Crystal  Symmetry  Theory  Perceptual lightness L*  CIELAB a*  b* coordinate in CIELAB colour space  CIELAB chroma C*
Au₂Ga  P2₁/m  r²SCAN  85  0.00  1  1
LaNiP  P63/mmc  r²SCAN  71  0.00  1  1